Computed values

Within LDA, Cu₂NiSn (Cmcm) is found to have a unit cell volume (Z = 4) of 206.6 Å³.

Within PBEsol, AgBr₂Cl₂Cs₂Li (Pmm2) is found to have a unit cell volume (Z = 1) of 249.1 Å³ and a volume per atom of 31.14 Å³.

CsRbK2BeAs2 (R3m) was studied in HISS, where its conventional cell volume (hexagonal axes) equals 800.1 Å³ and its number of atoms in the cell equals 21.

BeCsF₃ (Cmc2₁) was studied in r2SCAN0, where its volume of the unit cell equals 362.6 Å³ and its number of atoms in the cell equals 20.

Within PBE+U, BiWVO6 (C2/m) is found to have a unit cell volume (Z = 4) of 493.9 Å³.

Within HSE06, CCuY (P4₂/mmc) is found to have a unit cell volume of 95.58 Å³ and a number of atoms in the cell of 6.

Cu₂Ga₂SeTe₃ (C2) was studied in r2SCAN+rVV10, where its unit cell volume equals 407.8 Å³, its number of formula units Z equals 2 and its volume per atom equals 25.49 Å³.

CdMgO₇Zn₅ (R3m) was studied in r²SCAN, where its conventional cell volume (hexagonal axes) equals 519.3 Å³ and its number of atoms in the cell equals 42.

Within r²SCAN, K4OCl2 (I4/mmm) is found to have a unit-cell volume (Z = 2) of 409.2 Å³ and a volume per atom of 29.23 Å³.

GeIn₂Mg₃O₈ (Cm) was studied in SevenNet-0 (machine-learned potential), where its cell volume V equals 339.9 Å³ and its number of formula units Z equals 2.

TiZr2 (I4/mmm) was studied in r2SCAN+SOC, where its unit-cell volume equals 129.2 Å³, its number of formula units Z equals 2 and its volume per atom equals 21.53 Å³.

AsTe₂ (R3̄m) was studied in LDA, where its unit-cell volume (hexagonal axes, 18 atoms) equals 485.6 Å³.

AlF₆Lu (R3̄) was studied in r2SCAN0, where its conventional cell volume (hexagonal axes, Z = 3) equals 345.4 Å³ and its volume per atom equals 14.39 Å³.

AsBaFe₂P (I4mm) was studied in PET-OMat-S (machine-learned potential), where its volume of the conventional unit cell equals 191.5 Å³ and its number of atoms in the cell equals 10.

Within r²SCAN, CGeSi₅Sn (Pmm2) is found to have a unit cell volume (8 atoms) of 153.0 Å³.

Within GFN1-xTB (tight binding), rock-salt InN is found to have a conventional cell volume of 114.9 Å³ and a number of atoms in the cell of 8.

AgCsMgS₂ (Cmme) was studied in MACE-MPA-0+D3(BJ) (machine-learned potential), where its unit-cell volume (20 atoms) equals 540.1 Å³.

Al₂As₅BGaTl (R3m) was studied in PET-OMat-S (machine-learned potential), where its cell volume (hexagonal axes, 30 atoms) equals 693.6 Å³.

Within r²SCAN, BIBO (B₃BiO₆) is found to have a volume of the unit cell (Z = 2) of 227.4 Å³.

Within r2SCAN+rVV10, NaCl-type BrNa is found to have a cell volume V (Z = 4) of 201.8 Å³.

Within optB88-vdW, Al₆La₂Pd (P3̄m1) is found to have a cell volume of 190.5 Å³ and a number of atoms in the cell of 9.

HgCdAs2P2 (Pc) was studied in r2SCAN+rVV10, where its unit-cell volume equals 297.1 Å³, its number of formula units Z equals 2 and its volume per atom equals 24.76 Å³.

rock-salt ClLi was studied in r2SCAN, at 300 K with vibrations, where its cell volume equals 140.3 Å³ and its number of formula units Z equals 4.

Ba₈Ge₃O₁₆Si (Pm) was studied in PBEsol, where its unit-cell volume (28 atoms) equals 457.4 Å³ and its volume per atom equals 16.34 Å³.